First-principles data

1. GeN2H2 (space group I-42d): DFT (r2SCAN) unit cell volume (20 atoms) 212.0 Å³
2. Mg2LiSc3In2 (space group P-4m2): DFT (PBE) unit cell volume 175.0 Å³, number of formula units Z 1, volume per atom 21.87 Å³
3. AcOBr (actinium oxybromide) (space group P4/nmm): optB86b-vdW unit cell volume (Z = 2) 137.8 Å³
4. BaCa2GaO4F (space group I4/mcm): DFT (r2SCAN) unit cell volume (Z = 4) 493.8 Å³
5. zinc-blende beryllium oxide: rMS-RPBEl unit cell volume (Z = 4) 56.61 Å³
6. Bi12Pt4Ca (space group Im-3): r2SCAN+rVV10 unit cell volume 974.1 Å³, number of formula units Z 2
7. Ta2AgLiO6 (space group R32): MACE-MPA-0 (machine-learned potential) unit cell volume (hexagonal axes) 354.0 Å³, number of atoms in the cell 30
8. ferroelectric LiTaO3 (space group R3c): DFT (PBE) unit cell volume (hexagonal axes, Z = 6) 325.0 Å³, volume per atom 10.83 Å³
9. C4H3N3O (space group Pna21): r2SCAN+rVV10 unit cell volume (44 atoms) 432.1 Å³
10. Au2HgSiSe4 (space group I222): r2SCAN+rVV10 unit cell volume 399.4 Å³, number of atoms in the cell 16, volume per atom 24.96 Å³
11. BaPbHf2O6 (space group Pmm2): LAK unit cell volume (Z = 1) 146.3 Å³
12. Mn2AgBr6 (space group P-31m): r2SCAN+U+rVV10 unit cell volume (9 atoms) 234.7 Å³, volume per atom 26.08 Å³